Simulation summary

rock-salt zirconium carbide by DFT (LDA) → C33 523 GPa, C44 159 GPa, C66 159 GPa; vs experiment: C44 = 159.3 GPa (single crystal, 298 K, carbon-deficient, ZrC0.89 to ZrC0.94)
Co3AuSn2, (10-10)-oriented slab, about 11 Å thick (on the ordered crystal's own axes), with Bi for the outermost Sn by DFT-HSE06 → average DOS within approximately ±0.2 eV of the Fermi level 0.239 states/eV per atom, spin polarization P close to the Fermi level -1.56 %, highest spin magnetic moment among all atomic sites 1.945 μB
amorphous SiO2/HfO2 with an oxide layer of 50% Ag and 50% C by DFT-r2SCAN (remark: a learned potential made the glass) → change in threshold voltage -0.878 V, added thickness 2.86 Å, energy relative to the crystalline oxide, normalised per cation -0.109 eV
Mg3Cd3S4Se2 (P3m1), +1.5% biaxial strain in the (0001) plane by DFT-HSE06 → length of lattice vector a 4.221 Å, length of lattice vector c 19.95 Å, density 3.756 g cm⁻³, average distance from each atom to its closest neighbor 2.536 Å, shortest Mg–neighbor distance in the first coordination shell 2.455 Å, first-shell Mg bond distance (max.) 2.588 Å